MACE-MPA-0 (machine-learned potential) gives trigonal Sn2Sc6O [P-3m1, No. 164] an elastic modulus C44 of 43.19 GPa, a Hill-averaged Poisson ratio of 0.259, a longitudinal acoustic velocity (polycrystalline average) of 5.336 km/s, a polycrystalline transverse sound velocity of 3.045 km/s and a Debye temperature from elastic wave velocities of 370.8 K.